formula  space group  system  method  result
intermetallic Fe$_{2}$Pd$_{8}$Al  C2/m, No. 12  -  DFT-r2SCAN  electronic DOS at the Fermi energy 0.50 per eV per atom
barium ruthenium silicide (BaRuSi)  P4/nmm, No. 129  -  DFT-r2SCAN  ρ 4.95 g/cm^3; signed distance to the hull of all other phases (positive above) -26 meV/atom; crystal binding energy relative to isolated atoms 4.96 eV per atom; electronic density of states at the Fermi level N(E$_{F}$) 0.49 per eV per atom
Mg$_{2}$S$_{2}$SeZn  Cmc2$_{1}$, No. 36  electrons  r2SCAN + SOC  maximum S²σ/τ at 300 K 2.0 ×10¹⁰ W/(m K² s); maximum S²σ/τ at 600 K 5.4 ×10¹⁰ W/(m K² s); maximum S²σ/τ at 900 K 9.8 ×10¹⁰ W/(m K² s)
NaMnF3  Pnma  -  optB86b-vdW  K$_{0}$ 64 GPa